First-principles data

[r²SCAN+rVV10] baryte (BaSO4): net moment = 0.00 μB/formula unit